Compound; Space group; Functional; Result
B2PN; I-42d; LDA; unit cell volume (16 atoms) 133.5 Å³
MgInBi; Pnma; PBEsol; "unit cell volume 332.0 Å³; number of formula units Z 4"
gallium bismuth iodide Ga2BiI; #187; rev-vdW-DF2; unit cell volume (Z = 2) 271.6 Å³
In2SnGeS4; P2/m; PBEsol; "unit cell volume 172.5 Å³; number of atoms in the cell 8"
IrTe2I; P21/c; r2SCAN+D4; unit cell volume (Z = 4) 456.6 Å³
zirconium indium carbide Zr2InC; #160; HSE06; "unit cell volume (hexagonal axes) 218.9 Å³; number of formula units Z 3"
tantalum niobium oxide TaNbO4; #65; SevenNet-l3i5 (machine-learned potential); "unit cell volume 146.2 Å³; number of formula units Z 2"
scandium vanadium tungsten boride ScVW2B6; #38; r2SCAN; "unit cell volume 187.4 Å³; number of formula units Z 2"